First-principles data

Formula & Symmetry & Case & Method & Remark & Result \\
\hline
AlZn3 & R-3m & +1.5% biaxial strain in the (0001) plane & MS2 & - & average DOS within approximately ±0.2 eV of the Fermi level 0.284 states/eV per atom; average v$_F$ 14.05 10⁵ m/s \\
MoWY$_2$Ge$_2$C & No. 8 & uniaxial strain ε = -1.5% along [001] & DFT-r2SCAN & doubtful: the average over energy may be far from the value at the Fermi level itself, and can even change the other way & average DOS within approximately ±0.2 eV of the Fermi level 0.254 states/eV per atom \\
Au-Ag compound Au$_4$Ag & No. 12 & (1 1 0) face, 10.3 Å thick film & DFT-HSE06 & - & average DOS within approximately ±0.2 eV of the Fermi level 0.218 states/eV per atom \\
WNi2 & P6/mmm & (10-10) surface, 3.5 Å film & WC & - & average DOS within approximately ±0.2 eV of the Fermi level 1.274 states/eV per atom; spin polarisation of the electronic states near the Fermi level -26.29 %; maximum site-projected spin moment 0.610 μB \\
Co-Ni-Ga compound Co$_5$NiGa$_6$ & No. 65 & (0 1 0) face, 6.0 Å thick film & HISS & - & average DOS within approximately ±0.2 eV of the Fermi level 0.229 states/eV per atom; spin polarisation of the electronic states near the Fermi level -15.27 %; maximum site-projected spin moment 1.841 μB \\
Cu-Ti-Sn compound CuTiSn & No. 186 & - & DFT-HSE06 & - & average DOS within approximately ±0.2 eV of the Fermi level 0.367 states/eV per atom \\
Ag-Cu compound AgCu & No. 166 & uniaxial strain ε = +1.5% along [0001] & vdW-DF-cx & - & average DOS within approximately ±0.2 eV of the Fermi level 0.284 states/eV per atom; average v$_F$ 12.29 10⁵ m/s; E(ε) − E(0) 1.771 meV atom⁻¹; stress along the uniaxial loading direction (positive for tension) 2.666 GPa \\
PtSeTe & P-3m1 & - & BEEF-vdW & - & average DOS within approximately ±0.2 eV of the Fermi level 0.402 states/eV per atom \\
WTa2VC3 & R3m & - & DFT-PBEsol & - & average DOS within approximately ±0.2 eV of the Fermi level 0.427 states/eV per atom; Hill shear modulus 140.1 GPa; E$_{VRH}$ 364.5 GPa; C$_{11}$ 543.5 GPa; C$_{12}$ 163.7 GPa; C$_{13}$ 208.3 GPa \\
AuInGa2 & P4/mmm & on the lattice of AuInSn2 & WC & - & average DOS within approximately ±0.2 eV of the Fermi level 0.477 states/eV per atom \\
WAu3 & Pmmm & - & DFT-HSE06 & - & average DOS within approximately ±0.2 eV of the Fermi level 0.450 states/eV per atom; average v$_F$ 5.352 10⁵ m/s \\
Pt$_2$ZrS$_2$Te$_4$ & No. 156 & +0.75% isotropic strain within the (0001) plane & r2SCAN+rVV10 & - & average DOS within approximately ±0.2 eV of the Fermi level 0.409 states/eV per atom; E(ε) − E(0) 1.110 meV atom⁻¹; average in-plane stress (tensile positive) 0.977 GPa \\
Rh-Co compound Rh$_3$Co & No. 221 & - & DFT-r2SCAN & - & average DOS within approximately ±0.2 eV of the Fermi level 0.947 states/eV per atom; average v$_F$ 4.398 10⁵ m/s; spin polarisation of the electronic states near the Fermi level -35.27 %; maximum site-projected spin moment 2.293 μB \\
Sc4AuAg2In & R-3m & - & DFT-HSE06 & - & average DOS within approximately ±0.2 eV of the Fermi level 0.545 states/eV per atom; Hill shear modulus 39.18 GPa; E$_{VRH}$ 102.4 GPa; C$_{11}$ 152.7 GPa; C$_{12}$ 66.10 GPa; C$_{13}$ 46.46 GPa \\
Au-Cu compound Au$_3$Cu & No. 59 & - & HSE12s & - & average DOS within approximately ±0.2 eV of the Fermi level 0.232 states/eV per atom \\
chromium tantalum carbide (Cr$_2$Ta$_2$C$_3$) & No. 12 & (010)-plane biaxial strain: +3%, cell clamped out of plane & DFT-PBEsol & - & average DOS within approximately ±0.2 eV of the Fermi level 0.502 states/eV per atom; E(ε) − E(0) 36.43 meV atom⁻¹; average in-plane stress (tensile positive) 16.88 GPa \\
B19 PtMo & - & uniaxial strain ε = +1% along [001] & OFR2 & - & average DOS within approximately ±0.2 eV of the Fermi level 0.695 states/eV per atom; average v$_F$ 3.850 10⁵ m/s; E(ε) − E(0) 1.740 meV atom⁻¹; stress along the uniaxial loading direction (positive for tension) 4.067 GPa \\
TiPt2Al5 & P2/m & - & DFT-HSE06 & - & average DOS within approximately ±0.2 eV of the Fermi level 0.349 states/eV per atom; Hill shear modulus 54.60 GPa; E$_{VRH}$ 145.7 GPa; Hill-averaged Poisson ratio 0.335; polycrystalline longitudinal elastic wave velocity v$_l$ 5.278 km/s; polycrystalline shear wave velocity 2.631 km/s \\
Nb3In & Pm-3n & +2% biaxial strain in the (001) plane & DFT (LDA) & - & average DOS within approximately ±0.2 eV of the Fermi level 1.578 states/eV per atom \\
Ba-Ca-La-Cu compound BaCa$_2$LaCu & No. 123 & - & r2SCAN+rVV10 & - & average DOS within approximately ±0.2 eV of the Fermi level 1.086 states/eV per atom \\
hafnium zirconium vanadium germanide (HfZrV$_2$Ge$_2$) & No. 107 & - & DFT-PBEsol & - & average DOS within approximately ±0.2 eV of the Fermi level 0.532 states/eV per atom \\
half-Heusler PtYbSb & - & (1 1 0) face, 6.9 Å thick film & DFT-r2SCAN & doubtful & average DOS within approximately ±0.2 eV of the Fermi level 4.638 states/eV per atom \\
strontium aluminum gallium germanide (SrAl$_2$GaGe) & No. 44 & - & optB86b-vdW & - & average DOS within approximately ±0.2 eV of the Fermi level 0.339 states/eV per atom \\
NbV2As & Cmcm & on the lattice of NbV2P & DFT-PBEsol & - & average DOS within approximately ±0.2 eV of the Fermi level 0.666 states/eV per atom \\